DFT results

Q: What does MACE-MPA-0 (machine-learned potential) give for hexagonal Zr4AuSnC2 (space group P-6m2)?
A: The C44 is 59.37 GPa, the ν_VRH is 0.301, the longitudinal wave speed cL in a polycrystal is 5.357 km s⁻¹, the polycrystalline shear wave velocity is 2.856 km s⁻¹ and the θD^el is 364.9 K.

Q: What does DFT-PBEsol give for Mo2RuAg (space group P4mm)?
A: The C44 is 79.73 GPa, the orientationally averaged unscreened plasma frequency is 3.727 eV, the ωp (basal plane) is 3.945 eV, the intraband plasma energy for polarisation parallel to the c axis is 3.247 eV, the directionally averaged resistivity–mean free path product is 12.00 10⁻¹⁶ Ω m² and the ρλ figure of merit for basal-plane transport is 10.52 10⁻¹⁶ Ω m².

Q: What does GFN1-xTB (tight binding) give for trigonal Al4NPAs2 (space group P3m1)?
A: The C44 is 20.42 GPa, the ν_VRH is 0.334, the empirical Vickers hardness estimate is 4.086 GPa, the longitudinal wave speed cL in a polycrystal is 5.768 km s⁻¹, the polycrystalline shear wave velocity is 2.881 km s⁻¹ and the θD^el is 358.9 K.

Task: estimate the PET-OMat-S (machine-learned potential) result for InGa6N7 (space group R3m).
Answer: C44 80.89 GPa, ν_VRH 0.246, empirical Vickers hardness estimate 14.29 GPa, longitudinal wave speed cL in a polycrystal 6.811 km s⁻¹, polycrystalline shear wave velocity 3.951 km s⁻¹ and θD^el 564.7 K

Q: What does PET-OMAD-S (machine-learned potential) give for rhombohedral AlInSe2 (space group R3m)?
A: The C44 is 22.13 GPa, the ν_VRH is 0.283, the longitudinal wave speed cL in a polycrystal is 3.875 km s⁻¹, the polycrystalline shear wave velocity is 2.132 km s⁻¹ and the θD^el is 250.6 K.

Q: What does DFT-PBEsol give for tetragonal GdSnAl3 (space group I4mm)?
A: The C44 is -16.28 GPa and the highest spin moment of any atom is 6.954 Bohr magnetons.

Task: estimate the PET-MAD-S 1.6 (machine-learned potential) result for Ba4H4At3I (space group I4mm).
Answer: C44 14.06 GPa, ν_VRH 0.239, longitudinal wave speed cL in a polycrystal 2.463 km s⁻¹, polycrystalline shear wave velocity 1.443 km s⁻¹ and θD^el 151.3 K

Task: estimate the DFT-HSE06 result for tetragonal Ba2TlSbO6 (space group I4/m) (remark: doubtful: the cell is unstable against strain in DFT).
Answer: C44 24.98 GPa and ν_VRH 0.368

Q: What does MACE-MPA-0 (machine-learned potential) give for tetragonal LaZn2Sb (space group P4/mmm)?
A: The C44 is 26.91 GPa, the ν_VRH is 0.278, the longitudinal wave speed cL in a polycrystal is 3.493 km s⁻¹, the polycrystalline shear wave velocity is 1.937 km s⁻¹ and the θD^el is 222.5 K.

Q: What does SevenNet-0 (machine-learned potential) give for tetragonal RbCs2NbO4 (space group I-42m)?
A: The C44 is 5.40 GPa, the ν_VRH is 0.371, the longitudinal wave speed cL in a polycrystal is 2.897 km s⁻¹, the polycrystalline shear wave velocity is 1.313 km s⁻¹ and the θD^el is 145.9 K.

Q: What does DFT-r2SCAN give for hexagonal SrTl2P2 (space group P6_3/mmc)?
A: The C44 is 25.69 GPa, the ν_VRH is 0.240, the longitudinal wave speed cL in a polycrystal is 3.599 km s⁻¹, the polycrystalline shear wave velocity is 2.105 km s⁻¹ and the θD^el is 229.1 K.

Q: What does PET-OMat-S (machine-learned potential) give for hexagonal SrZn2Ga3 (space group P6/mmm)?
A: The C44 is 15.09 GPa, the ν_VRH is 0.300, the longitudinal wave speed cL in a polycrystal is 3.615 km s⁻¹, the polycrystalline shear wave velocity is 1.933 km s⁻¹ and the θD^el is 235.1 K.

Task: estimate the PET-OMat-S+D3(BJ) (machine-learned potential) result for trigonal Cd4S2SeTe (space group P3m1).
Answer: C44 5.08 GPa, ν_VRH 0.410, longitudinal wave speed cL in a polycrystal 3.431 km s⁻¹, polycrystalline shear wave velocity 1.338 km s⁻¹ and θD^el 148.3 K

Q: What does MACE-MPA-0 (machine-learned potential) give for Pt3Au2 (space group R-3m)?
A: The C44 is 28.56 GPa, the ν_VRH is 0.402, the longitudinal wave speed cL in a polycrystal is 3.650 km s⁻¹, the polycrystalline shear wave velocity is 1.478 km s⁻¹ and the θD^el is 195.7 K.

Task: estimate the SevenNet-l3i5 (machine-learned potential) result for tetragonal MoCo3Ni4 (space group I4/mmm).
Answer: C44 124.5 GPa, ν_VRH 0.333, longitudinal wave speed cL in a polycrystal 6.312 km s⁻¹, polycrystalline shear wave velocity 3.161 km s⁻¹ and θD^el 470.1 K

Q: What does PET-OMat-S (machine-learned potential) give for hexagonal Zr6CrSb2 (space group P-62m)?
A: The C44 is 62.01 GPa, the ν_VRH is 0.304, the longitudinal wave speed cL in a polycrystal is 4.780 km s⁻¹, the polycrystalline shear wave velocity is 2.537 km s⁻¹ and the θD^el is 302.9 K.